First-principles data

r2SCAN run on Au2GeSiS4 (Fmm2) finished: unit-cell volume = 671.2 Å³, number of formula units Z = 4
PET-OMat-S (machine-learned potential) run on HfPbO3 (R3m) finished: unit cell volume (hexagonal axes, Z = 3) = 219.0 Å³
rev-vdW-DF2 run on Au2TeO3 (Pma2) finished: conventional cell volume (Z = 2) = 204.3 Å³
MACE-MPA-0 (machine-learned potential) run on ordered Zn0.25Hg0.75S (R3m) finished: cell volume V (hexagonal axes, 24 atoms) = 607.9 Å³
HSE06 run on LaNiZnGa2 (I-4m2) finished: volume of the unit cell = 187.2 Å³, number of formula units Z = 2
r2SCAN run on Pd5NiMn4 (C2/m) finished: conventional cell volume (Z = 2) = 286.2 Å³
PBEsol run on Cd6S3Se2Te (Cm) finished: unit cell volume (24 atoms) = 657.3 Å³
r2SCAN+rVV10 run on La2NBr2 (R-3m) finished: conventional cell volume (hexagonal axes, Z = 3) = 393.2 Å³
PBEsol run on AlGa3PN3 (Pm) finished: cell volume (Z = 1) = 104.5 Å³
rev-vdW-DF2 run on ordered ReSe0.75Te1.25 (P3m1) finished: volume of the unit cell (12 atoms) = 285.3 Å³
r2SCAN run on ZrRb3BBr10 (R3m) finished: unit cell volume (hexagonal axes) = 2050 Å³, number of formula units Z = 3, volume per atom = 45.55 Å³
r2SCAN run on ordered Y2CTe0.5S0.5 (P-6m2) finished: unit cell volume = 166.2 Å³, number of atoms in the cell = 8, volume per atom = 20.77 Å³
HISS+SOC run on Al2Pt2TaGe (I4/mmm) finished: unit cell volume (24 atoms) = 360.2 Å³
MACE-MPA-0 (machine-learned potential) run on Cd4TiCaSb4 (P2/m) finished: cell volume V (Z = 1) = 271.2 Å³
PBEsol run on TaBa2ScO6 (Amm2) finished: unit cell volume = 276.0 Å³, number of atoms in the cell = 20, volume per atom = 13.80 Å³
TM run on cubic RuSrO3 finished: unit cell volume (Z = 1) = 61.85 Å³
PBEsol run on A15 PtTa3 finished: unit-cell volume = 135.4 Å³, number of formula units Z = 2
LDA run on InBPAs (R3m) finished: unit cell volume (hexagonal axes) = 208.7 Å³, number of atoms in the cell = 12
rSCAN run on LiCsTe (P4/nmm) finished: volume of the conventional unit cell = 214.7 Å³, number of atoms in the cell = 6, volume per atom = 35.78 Å³
MS0 run on SnTe (R3m) finished: unit cell volume (hexagonal axes, 6 atoms) = 189.1 Å³, volume per atom = 31.52 Å³
r2SCAN run on ScTi2N (R-3m) finished: volume of the unit cell (hexagonal axes) = 180.3 Å³, number of atoms in the cell = 12, volume per atom = 15.03 Å³
EAM (force field) run on Ni3Zr (Fmmm) finished: unit-cell volume (16 atoms) = 204.8 Å³
PET-OMat-S+D3(BJ) (machine-learned potential) run on Sr2GaNbO6 (Fm-3m) finished: conventional cell volume = 503.2 Å³, number of atoms in the cell = 40, volume per atom = 12.58 Å³
rev-vdW-DF2 run on 1T-CoTe2 finished: unit-cell volume (Z = 1) = 67.23 Å³
r2SCAN+rVV10 run on MoPt2-type VPt2 (Immm) finished: unit cell volume (6 atoms) = 85.58 Å³
PBEsol run on Al3CuNi (P3m1) finished: cell volume = 69.70 Å³, number of atoms in the cell = 5
PET-MAD-S 1.6+D3(BJ) (machine-learned potential) run on Al2HgPo4 (I-4) finished: volume of the unit cell = 487.6 Å³, number of formula units Z = 2
SevenNet-0 (machine-learned potential) run on BiScSr2O6 (R-3) finished: unit cell volume (hexagonal axes, 30 atoms) = 431.6 Å³
r2SCAN run on Ru4MoNb3 (Pmmm) finished: unit-cell volume = 124.7 Å³, number of atoms in the cell = 8
r2SCAN run on SnIrZr (P-62c) finished: unit cell volume (Z = 6) = 346.0 Å³, volume per atom = 19.22 Å³
PET-MAD-S 1.6 (machine-learned potential) run on TiZnCu2S4 (I-42m) finished: cell volume = 301.1 Å³, number of formula units Z = 2
PBEsol run on PtTi5 (C2/m) finished: unit cell volume = 190.8 Å³, number of atoms in the cell = 12